DFT results

| Compound | Symmetry | Method | B_0 [GPa] |
|---|---|---|---|
| BaSb₂Te₄ | Cmcm, no. 63 | r²SCAN+rVV10 | 41 |
| magnesium indium selenide MgIn₂Se₄ | R3̄m, no. 166 | r²SCAN+rVV10 | 34 |